DFT results

K1 Np1 O4 Rb1 in I4mm
functional: r2SCAN+U
unit-cell volume: 253.4 Å³
number of atoms in the cell: 14
volume per atom: 18.10 Å³

BaGaAlSe4 in P4/nbm
functional: optB88-vdW
unit-cell volume: 418.7 Å³
number of atoms in the cell: 14

PdIn2GeTe5 in P21
functional: r2SCAN+rVV10
unit-cell volume: 2225 Å³
number of atoms in the cell: 72

As1 Cs1 Mn1 in P4/nmm
functional: PET-OMat-S (machine-learned potential)
unit-cell volume: 212.9 Å³
number of atoms in the cell: 6

La2Zn2SiGe in P-6m2
functional: r²SCAN
unit-cell volume: 137.0 Å³
number of formula units Z: 1

C4I2F6Te in C2/c
functional: r2SCAN+D4
unit-cell volume: 1102 Å³
number of atoms in the cell: 52

AuInBi in C2/m
functional: PBEsol
unit-cell volume (12 atoms): 308.3 Å³

Ge3 La2 Pt1 Rh4 in P-4m2
functional: r²SCAN
unit-cell volume (Z = 1): 187.4 Å³

CsAcSiSe4 in P21/m
functional: r2SCAN+rVV10
unit-cell volume (Z = 2): 448.6 Å³
volume per atom: 32.04 Å³

LiZr2Te4 in P2/m
functional: r2SCAN+rVV10
unit-cell volume (Z = 1): 193.8 Å³

Dy1 Li1 O6 Ti2 in Pmn2<sub>1</sub>
functional: r²SCAN
unit-cell volume: 214.8 Å³
number of atoms in the cell: 20
volume per atom: 10.74 Å³

Hg2RuF6 in C2/m
functional: r2SCAN+rVV10
unit-cell volume (Z = 2): 269.8 Å³
volume per atom: 14.99 Å³

Cs1 I6 Rb1 Sn1 in P4/nmm
functional: MACE-MPA-0 (machine-learned potential)
unit-cell volume (18 atoms): 850.9 Å³

VIr4Fe3 in I4/mmm
functional: r²SCAN
remark: not the ground state; doubtful
unit-cell volume (Z = 2): 216.1 Å³

Fe4 Mo1 Ta1 in F-43m
functional: r²SCAN
unit-cell volume: 317.3 Å³
number of formula units Z: 4

Au1 Sc1 Sr1 Te3 in P2<sub>1</sub>/m
functional: r2SCAN+rVV10
unit-cell volume (Z = 2): 345.5 Å³